Calculated properties

According to r2SCAN, CrHf2Pt9 (space group P4/mmm) has a magnitude of the Cr quadrupole coupling constant of 8.16 MHz and a maximum chromium nuclear quadrupole resonance (NQR) frequency of 4.08 MHz. According to r2SCAN, MgScO(BO3) (space group Pnma) has a magnitude of the Sc quadrupole coupling constant of 23.6 MHz, a maximum scandium nuclear quadrupole resonance (NQR) frequency of 4.99 MHz, an electric field gradient V_zz at B of 2.84 ×10²¹ V/m², an asymmetry parameter η of the B EFG tensor of 0.12, a magnitude of the B quadrupole coupling constant of 2.78 MHz and a maximum boron nuclear quadrupole resonance (NQR) frequency of 1.39 MHz. According to r2SCAN, Ba2Ge2OS6Zn (space group P-421m) has a magnitude of the Zn quadrupole coupling constant of 0.822 MHz, a maximum zinc nuclear quadrupole resonance (NQR) frequency of 0.247 MHz, an electric field gradient V_zz at Ge of 6.34 ×10²¹ V/m², an asymmetry parameter η of the Ge EFG tensor of 0.88, a magnitude of the Ge quadrupole coupling constant of 30.0 MHz and a maximum germanium nuclear quadrupole resonance (NQR) frequency of 4.68 MHz. According to r2SCAN, Mn2Pd5In (space group Pbam) has a magnitude of the In quadrupole coupling constant of 87.5 MHz and a maximum indium nuclear quadrupole resonance (NQR) frequency of 13.4 MHz.